| Compound | Space group | Case | Theory | Result | experimental value |
|---|---|---|---|---|---|
| cadmium telluromolybdate | No. 113 | based on the r²SCAN-rVV10 crystal structure | G₀W₀@r²SCAN | calculated smallest valence-to-conduction band separation at the same k-point 5.05 eV | band gap 3.59 eV (tetragonal) |
| NbPtPd4 | No. 65 | - | vdW-DF2 | calculated energy gap 0.00 eV | - |